DFT results

PtTi2Se6 in C2/m / r2SCAN+rVV10 / Pt 5d projected DOS at the Fermi level (states/eV per Pt atom): 0.005 / Ti 3d projected DOS at the Fermi level (states/eV per Ti atom): 0.12 / Se 4p projected DOS at the Fermi level (states/eV per Se atom): 0.029
Y3Zn8 in Immm / DFT-r2SCAN / CIE 1976 lightness: 77 / CIELAB red-green coordinate a*: 8 / yellowness (b*): 17 / chroma C*: 18
cubic yttrium sesquioxide in Ia-3, Y vacancy (V_Y) diffusion, ion charge: 3, path: the easiest / HSE06 on a learned potential's paths / E_mig: 2.44 eV
Ba2BiInS5 in Cmc21 / r2SCAN+SOC / intrinsic electrical conductivity in the a direction divided by the relaxation time at 900 K: 0.00055 ×10¹⁸ per Ω m s / conductivity-to-relaxation-time ratio (undoped, b direction, 900 K): 5.7e-05 ×10¹⁸ per Ω m s / conductivity-to-relaxation-time ratio (undoped, c direction, 900 K): 0.00016 ×10¹⁸ per Ω m s
Na3U2HfN6 in C2/m / DFT-r2SCAN / U-site μ_spin magnitude (incl. SOC): 0.38 μ_B
MnGa(101)/MnO2(100) / r2SCAN+rVV10 / shortest nearest-neighbour distance across the interface: 1.97 Å / interface dipole Δ: -2.31 eV
FeB-type hafnium monoboride in Pnma / DFT-r2SCAN / electronic density of states N(EF) with SO coupling: 0.37 per eV per atom / E_coh (SOC): 6.90 eV/atom
Sc2Ni2In in P4/mbm, (110) face, top layer Sc, then Ni / DFT-r2SCAN / E_vac − EF: 3.2 eV
Ca2Ag2Ga in Immm / DFT-r2SCAN / N(EF): 0.40 per eV per atom
KLaPdO3 in C2/m / r2SCAN+SOC / spin splitting ΔEVB: 0.00 meV / k-linear spin-splitting coefficient of the valence band: 0.00 eV Å / energy separation of the spin-split conduction bands: 0.00 meV / spin-splitting coefficient αCB: 0.00 eV Å
Ti4PSb3 in Cmmm / PET-OMat-S (machine-learned potential) / lowest optical-branch frequency at the BZ center (negative for an imaginary mode): 42.40 cm^-1
ordered Hf0.75Zr0.25O2 in P1 / DFT-r2SCAN / percentage change in lattice constant a for a volume change of 1%: 0.29 / Δb/b (%) per 1% ΔV/V: 0.35 / per cent change in c-axis length for a unit-cell volume change of 1 per cent: 0.36
BiNiO2F in Cc / DFT-r2SCAN / volume per atom: 13 A^3/atom
RbNiNpSe3 in P21/m / r2SCAN+rVV10 / NN Ni–Se separation: 2.38 Å / NN Np–Se separation: 2.84 Å / NN Rb–Se separation: 3.43 Å
Sc2HfN2 in R-3m, (0001) face, top layer Sc, then N / DFT-r2SCAN / E_vac − EF: 3.8 eV
KLi2(OH)3 in P21/m / DFT-HSE06 / ε∞: 2.35 / optical index n: 1.53 / refractive index anisotropy (Δn): 0.028 / sub-bandgap reflectance: 0.044 / electronic polarizability: 6.14 Å³ per formula unit
NbVCP in P-6m2 / DFT-r2SCAN / N(EF): 0.37 per eV per atom
Ti0.75Bi0.25O1.875 glass / r2SCAN+rVV10 (remark: a learned potential made the glass) / specific mass: 5.44 g cm⁻³
Sc2Co5SiB2 in P4/mbm / DFT-r2SCAN / Sc magnetic moment: -0.14 μ_B / B magnetic moment: -0.03 μ_B
ScZr2GaC in P4/mmm / DFT-r2SCAN / 3d-projected electron count per Sc site in the occupied bands: 1.8 / band center ε_3d − EF of occupied Sc states: -2.25 eV / 4d-projected electron count per Zr site in the occupied bands: 2.9 / band center ε_4d − EF of occupied Zr states: -2.41 eV / 4s-projected electron count per Ga site in the occupied bands: 1.2 / band center ε_4s − EF of occupied Ga states: -6.71 eV
η-Ti3N2 in R-3m / DFT-r2SCAN / ⟨q_Bader⟩(Ti): 1.22 e / ⟨q_Bader⟩(N): -1.84 e
YRu3B2 in P6/mmm, (11-20) face, top layer 2 Ru, then YRuB2 / DFT-r2SCAN / E_vac − EF: 4.0 eV
PbIBr2 in C2/m / DFT-HSE06 / calculated energy band gap: 2.6 eV
SrCrC in P4/nmm / r2SCAN+rVV10 / number of electrons per f.u. not assigned to any atom: 0.08